Simulation summary

Crystal  Space group  Theory  Remark  Result
hexagonal InRh3  P63/mmc  r²SCAN  -  cell volume (8 atoms) 120.8 Å³
wurtzite CdS  -  PET-OMAD-S (machine-learned potential)  -  cell volume 99.01 Å³; number of atoms in the cell 4; volume per atom 24.75 Å³
orthorhombic CdLi2SiO4  Pmm2  MACE-MPA-0 (machine-learned potential)  -  cell volume (Z = 1) 77.09 Å³
monoclinic C5FeO5  C2/c  HSE06+D3  -  cell volume (Z = 4) 699.3 Å³
monoclinic Ce2NOCl  P21/m  PBEsol  -  cell volume (10 atoms) 186.4 Å³
monoclinic Ge11C  Cm  PBE  -  cell volume (24 atoms) 523.9 Å³
orthorhombic GaAlZn4Ba2Ge2  Amm2  BEEF-vdW  -  cell volume (20 atoms) 457.8 Å³
rhombohedral InCa2NaBr6  R3  r²SCAN  -  cell volume (hexagonal axes, Z = 3) 1001 Å³; volume per atom 33.35 Å³
hexagonal Lu3LiSiS7  P63  r²SCAN+rVV10  -  cell volume (Z = 2) 454.3 Å³; volume per atom 18.93 Å³
tetragonal ZrGeTe  P4/nmm  r²SCAN+rVV10  -  cell volume 137.0 Å³; number of formula units Z 2
orthorhombic Ru2O3  Cmcm  PBEsol  -  cell volume (Z = 4) 205.0 Å³
trigonal Zn2SnSe2Te  P-3m1  PBEsol  -  cell volume (6 atoms) 133.3 Å³; volume per atom 22.22 Å³
orthorhombic CdSnO2  Cmc21  LDA  doubtful: it relaxed to a cell whose proportions differ from the given one's by over 8%  cell volume 228.1 Å³; number of formula units Z 4
Re7CoN2  P-6m2  r²SCAN  -  cell volume 124.7 Å³; number of formula units Z 1; volume per atom 12.47 Å³
monoclinic PtNb2Te6  C2/m  r²SCAN+D4  -  cell volume (18 atoms) 497.9 Å³
Mg2NbN3  C2/c  revM06  -  cell volume (24 atoms) 290.1 Å³